DFT results

When Ag2BaSnS4(010) on top of rhombohedral indium monoselenide (0001) is calculated with r²SCAN+rVV10, the work of separation is 0.219 J/m², the shortest distance across is 3.47 Å and the interface dipole is 0.199 eV. We ran r²SCAN+rVV10 on AgYTe2(001) on top of rubidium bromide (100) and found that its work of separation is 0.350 J/m², its shortest distance across is 3.03 Å and its interface dipole is 1.29 eV. When nickel(001) on a niobium pentoxide (110) (B-type pentoxide type) substrate is calculated with r²SCAN+rVV10 (remark: this method failed a lab check: a work of adhesion's change between two substrates), the work of separation is 1.58 J/m², the work of adhesion (at most twice the metal's surface energy) is 1.58 J/m² and the contact angle is 117 degrees. We ran r²SCAN+rVV10 on dicalcium silicide (100) on top of SnSb2Te4(0001) and found that its work of separation is 0.99 J/m², its shortest distance across is 2.53 Å and its interface dipole is -1.72 eV. We ran r²SCAN+rVV10 on TiAlN2(001) [rock salt (100)] on top of Zr3Si(100) and found that its work of separation is 2.82 J/m², its shortest distance across is 2.20 Å and its contact potential is -1.65 eV. When zinc(0001) on a sodium chloride (001) (rock salt type) substrate is calculated with r²SCAN+rVV10 (remark: this method failed a lab check: a work of adhesion's change between two substrates), the work of separation is 0.29 J/m², the work of adhesion (at most twice the metal's surface energy) is 0.29 J/m² and the contact angle is 120 degrees. When Pnma Ca2SiO4(100) on F-43m GaAs(110) is calculated with r²SCAN+rVV10, the work of separation is 0.467 J/m², the shortest distance across is 1.97 Å and the interface dipole is -1.59 eV. We ran r²SCAN+rVV10 on platinum manganese (110) on top of hexagonal cadmium sulfide (10-10) (remark: this method failed a lab check: work of separation) and found that its work of separation is 1.44 J/m². We ran r²SCAN+rVV10 on Pt3Te4(0001) on top of SiC2N4(100) (remark: this method failed a lab check: work of separation) and found that its work of separation is 0.45 J/m². When copper(111) on a ditantalum boride (101) (CuAl2 type) substrate is calculated with r²SCAN+rVV10, the work of separation is 4.04 J/m², the work of adhesion (at most twice the metal's surface energy) is 3.71 J/m², the contact angle is 0 degrees and the spacing is 1.79 Å. When platinum(100) on top of Hf3Ge(100) is calculated with r²SCAN+rVV10, the work of separation is 5.79 J/m², the shortest distance across is 2.50 Å and the contact potential is 2.16 eV. We ran r²SCAN+rVV10 on magnesium iodide (0001) on top of indium monoselenide (0001) (P-6m2) and found that its work of separation is 0.228 J/m², its shortest distance across is 4.03 Å and its interface dipole is -0.162 eV. We ran r²SCAN+rVV10 on Pm-3m TiIr3(111) on P-3m1 TiSe2(0001) and found that its work of separation is 1.69 J/m², its shortest distance across is 2.45 Å and its contact potential is -0.38 eV. When P6/mmm ThNi2(10-10) on Pnma SrRuO3(010) is calculated with r²SCAN+rVV10, the work of separation is 5.88 J/m², the shortest distance across is 2.21 Å and the contact potential is -1.68 eV. We ran r²SCAN+rVV10 on bismuth iridate (100) on top of TiAlN2(001) [rock salt (100)] and found that its work of separation is 3.09 J/m², its shortest distance across is 1.71 Å and its contact potential is 3.09 eV. When platinum monogermanide (011) on top of niobium pentoxide (100) is calculated with r²SCAN+rVV10 (remark: this method failed a lab check: work of separation), the work of separation is 0.69 J/m². When platinum(111) on a cobalt monosilicide (110) (FeSi type) substrate is calculated with r²SCAN+rVV10 (remark: this method failed its lab check), the work of separation is 4.22 J/m² and the work of adhesion (at most twice the metal's surface energy) is 4.20 J/m². When thorium(100) on top of magnesium selenide (100) is calculated with r²SCAN+rVV10 (remark: this method failed a lab check: work of separation), the work of separation is 1.02 J/m². When AuZn(110) on top of InGaP2(112) [zincblende (110)] is calculated with r²SCAN+rVV10 (remark: this method failed a lab check: work of separation), the work of separation is 1.49 J/m². We ran r²SCAN+rVV10 on BaAu2O4(112) on top of HoAuSn(110) and found that its work of separation is 4.30 J/m², its shortest distance across is 2.06 Å and its interface dipole is 0.741 eV. When bismuth oxyfluoride (001) on top of palladium diselenide (001) is calculated with r²SCAN+rVV10, the work of separation is 0.366 J/m², the shortest distance across is 2.93 Å and the interface dipole is 0.118 eV. We ran r²SCAN+rVV10 on indium nitride (10-10) on top of magnesium fluoride (101) and found that its work of separation is 0.68 J/m², its shortest distance across is 2.16 Å and its interface dipole is -0.34 eV. When cesium oxide (0001) on top of BBO(11-20) is calculated with r²SCAN+rVV10, the work of separation is 0.61 J/m², the shortest distance across is 2.43 Å and the interface dipole is -1.33 eV. We ran r²SCAN+rVV10 on cadmium(0001) on a B-ended magnesium diboride (0001) (aluminium diboride type) substrate and found that its work of separation is 2.00 J/m², its work of adhesion (at most twice the metal's surface energy) is 0.92 J/m², its contact angle is 0 degrees and its spacing is 2.17 Å. We ran r²SCAN+rVV10 on iridium(001) on a magnesium tungstate (010) (wolframite type) substrate (remark: this method failed a lab check: a work of adhesion's change between two substrates) and found that its work of separation is 0.86 J/m², its work of adhesion (at most twice the metal's surface energy) is 0.86 J/m² and its contact angle is 139 degrees. When indium(101) on a lithium chloride (001) (rock salt type) substrate is calculated with r²SCAN+rVV10 (remark: this method failed a lab check: a work of adhesion's change between two substrates), the work of separation is 0.26 J/m² and the work of adhesion (at most twice the metal's surface energy) is 0.26 J/m². When P2/c ScTaO4(010) on P63mc BeO(10-10) is calculated with r²SCAN+rVV10, the work of separation is 0.957 J/m², the shortest distance across is 1.73 Å and the interface dipole is -1.02 eV. When Cmc21 Cs2Se3(010) on P4mm PbTiO3(100) is calculated with r²SCAN+rVV10, the work of separation is 0.68 J/m², the shortest distance across is 2.79 Å and the interface dipole is -1.95 eV. When Ba2OTe(001) on top of AlGaN2(010) [wurtzite (10-10)] is calculated with r²SCAN+rVV10, the work of separation is 1.15 J/m², the shortest distance across is 2.68 Å and the interface dipole is -1.83 eV. When indium antimonide (110) on top of silver indium telluride (110) is calculated with r²SCAN+rVV10, the work of separation is 0.92 J/m², the shortest distance across is 2.69 Å and the interface dipole is -0.26 eV. When P4/nmm ZrSiS(001) on P-3m1 MgBr2(0001) is calculated with r²SCAN+rVV10 (remark: this method failed a lab check: work of separation), the work of separation is 0.217 J/m². We ran r²SCAN+rVV10 on Fm-3m HfC(100) on F-43m CuI(100), fit 2 (remark: this method failed a lab check: work of separation) and found that its work of separation is 0.879 J/m².